Computed values

Crystal & Symmetry & System & Functional & Remark & Mean electron mass [electron masses] \\
\hline
C11H10N2O2 & Cc & - & r2SCAN+rVV10 & - & 8.40 \\
Ca3MgPa2N6 & C2/m & - & r²SCAN & - & 0.89 \\
V2O3F3 & P1 & - & r2SCAN+U & - & 5.60 \\
Fe15O16 & C2/m & - & r2SCAN+U & - & 9.90 \\
Bi3InSe6 & P2_1/m & - & r2SCAN+rVV10 & - & 0.32 \\
Y2MgIrO6 & P2_1/c & - & r²SCAN & - & 12.00 \\
Ac2NiOsO8 & P-1 & - & r2SCAN+U & - & 1.60 \\
AuSCl5 & P2_1/c & - & r2SCAN+rVV10 & - & 3.70 \\
In2Sn2O7 & Fd-3m & - & r²SCAN & - & 0.19 \\
CsSmW2O8 & P-3m1 & - & r²SCAN & - & 1.30 \\
Ba4Fe3MoO12 & P4/mmm & - & r2SCAN+U & - & 0.91 \\
TlUTe2Br & P21/m & - & r2SCAN+rVV10 & - & 8.80 \\
Ca4MgCdP2As2 & Cm & +1% biaxial strain in the (001) plane & r²SCAN & - & 0.38 \\
Li2Pd(OH)6·2H2O & P21/c & - & r2SCAN+rVV10 & - & 3.20 \\
BiRhBr6 & C2 & - & r2SCAN+D3(BJ) & - & 1.36 \\
C12H9NO3 & P-1 & - & r2SCAN+rVV10 & - & 21.00 \\
platinum tetrafluoride (PtF4) & P2/c & - & r2SCAN+rVV10 & - & 7.30 \\
FeCr2TiO6 & P1 & - & r2SCAN+U & - & 5.60 \\
Dy5Ho3N8 & R-3m & - & r²SCAN & - & 0.18 \\
Mg5MnSb4 & P3m1 & - & r2SCAN+rVV10 & - & 0.41 \\
InAlTe3 & Cmc2_1 & - & rVV10 & doubtful: the gap is so narrow that the bands may be inverted & 0.09 \\
K3VO2S2 & P2_1/c & - & r²SCAN & - & 3.40 \\
C10H2F4O2Te & P-1 & - & DFT-LDA & - & 1.06 \\
bismuth titanate (Bi4Ti3O12) & Cc & - & HSE06 with spin-orbit coupling where it matters, over all directions & - & 1.14 \\